With HSE, we obtain for Eu₃ReO₆ (space group No. 14) a theoretical band gap of 0.30 eV. Calculations on Pt₂Zn (space group No. 227) with HSE yield a theoretical band gap of 0.00 eV. Calculations on Li2AgRhCl6 (space group R3) with r²SCAN yield a theoretical band gap of 1.76 eV. Calculations on CuCdCr₄S₈ (space group No. 216) with HSE yield a theoretical band gap of 0.00 eV.